1. β-MgPd3 (Pm-3m): r2SCAN Pd 4d projected DOS at the Fermi level (states/eV per Pd atom) 1.01
2. Y3As2Bi (P-3m1), (0001)-plane biaxial strain: -0.8%: HSE06 lowest optical phonon frequency at Γ (imaginary shown as negative) 82.97 cm⁻¹